DFT results

HSE06 run on Cs3FeBr5 (I4/mcm) finished: sizes of the largest moments within atomic spheres (Fe) = 3.54 μB
HSE06 run on Sr2YFeO5 (Cmc2_1) finished: sizes of the largest moments within atomic spheres (Fe) = 3.77 μB, sizes of the largest moments within atomic spheres (O) = 0.21 μB
HSE06 run on Sr4Ti3MoO12 (C2/m) finished: sizes of the largest moments within atomic spheres (Mo) = 0.96 μB
HSE06 run on UGeCl6 (R-3) finished: sizes of the largest moments within atomic spheres (U) = 1.88 μB
HSE06 run on LaMgIrO6 (P312) finished: sizes of the largest moments within atomic spheres (Ir) = 0.78 μB, sizes of the largest moments within atomic spheres (O) = 0.12 μB
HSE06 run on UO(AsO4) (C2/c) finished: sizes of the largest moments within atomic spheres (U) = 0.87 μB
HSE06 run on K6Cu2O5 (C2/m) finished: sizes of the largest moments within atomic spheres (Cu) = 0.61 μB, sizes of the largest moments within atomic spheres (O) = 0.13 μB
HSE06 run on Rb2KNi2F7 (I4/mmm) finished: sizes of the largest moments within atomic spheres (Ni) = 1.75 μB